Computed values

compound; space group; functional; result
orthorhombic Cr₂FeS₃Se; Imm2, orthorhombic; r2SCAN; "hull distance 2 meV/atom; E_coh 4.16 eV/atom; D_calc 4.31 g cm⁻³"
tetragonal AlGaHf₄; P4/mcc, tetragonal; r2SCAN; "principal EFG component Vzz at the Hf site 11.7 ×10²¹ V/m²; EFG asymmetry parameter η at the Hf site 0.75; magnitude of the Hf quadrupole coupling constant 956 MHz; Hf NQR frequency ν_NQR (highest line) 192 MHz; principal EFG component Vzz at the Ga site 7.76 ×10²¹ V/m²; EFG asymmetry parameter η at the Ga site 0.00"